First-principles data

Task: estimate the r²SCAN result for NaYbF3 (Pm-3m) (remark: 4f levels left out).
Answer: optical transition energy (median) 15.08 eV

Q: What does r²SCAN+U shifted to the HSE06 gap give for RaCoO2Cl (Cmcm)?
A: The refractive index n (λ → ∞) is 1.82, the ε∞ is 3.32, the 589 nm refractive index is 1.87, the birefringence in the long-wavelength limit is 0.263, the birefringence at 589 nm is 0.305 and the Vd is 25.